Simulation summary

- TiMo₂Mn₄Al (No. 166): r²SCAN cell volume V (hexagonal axes) 308.4 Å³, number of atoms in the cell 24
- LaCuSnS₃ (No. 11): HSE (remark: doubtful: this method may have relaxed the cell to another structure than the given one) unit cell volume 297.8 Å³, number of atoms in the cell 12
- KRb₃Li₄Te₄ (No. 42): GGA-PBEsol cell volume 1483 Å³, number of formula units Z 4, volume per atom 30.90 Å³
- Sr₅Bi₃ (No. 193): r²SCAN+rVV10 unit-cell volume (16 atoms) 605.9 Å³
- RbLi2Bi2SbSe3S3 (C2/m): r²SCAN+rVV10 unit cell volume (Z = 4) 1302 Å³, volume per atom 27.12 Å³
- MoPdNi₂Ge₂ (No. 99): SevenNet-0 (machine-learned potential) unit cell volume 83.08 Å³, number of formula units Z 1
- Ti₃MoCo₂ (No. 123): r²SCAN cell volume V (6 atoms) 83.05 Å³
- CsRb2VSe4 (I-42m): r²SCAN+rVV10 volume of the unit cell 564.2 Å³, number of formula units Z 2, volume per atom 35.26 Å³
- OsTeSe (No. 31): WC volume of the unit cell (Z = 2) 122.9 Å³
- trigonal Te: PET-MAD-S 1.6 (machine-learned potential) (remark: doubtful: it relaxed to a cell whose proportions differ from the given one's by over 8%) cell volume 109.5 Å³, number of atoms in the cell 3
- Li4CdAs2 (Pmm2): r²SCAN+rVV10 unit cell volume 118.9 Å³, number of atoms in the cell 7, volume per atom 16.99 Å³
- UIn (No. 123): GGA-PBEsol volume of the conventional unit cell (2 atoms) 42.72 Å³
- KZrO₃ (No. 12): rev-vdW-DF2 volume of the unit cell 290.5 Å³, number of formula units Z 4
- LiSbTe3O12 (P2): r²SCAN volume of the unit cell (17 atoms) 209.9 Å³
- ScTi₂Si₂ (No. 127): r²SCAN+SOC conventional cell volume (Z = 2) 162.2 Å³
- SrLaNb₂O₃N₃ (No. 6): HSE unit cell volume 265.4 Å³, number of formula units Z 2